Sn₂SSe₃ [C2/m, no. 12]
functional: r2SCAN+D3(BJ)
mh* (harmonic average over directions): 0.404 m_e
polycrystalline shear modulus in the Voigt-Reuss-Hill approximation: 20.01 GPa
VRH Young's modulus: 49.66 GPa
isotropic Poisson ratio (VRH): 0.241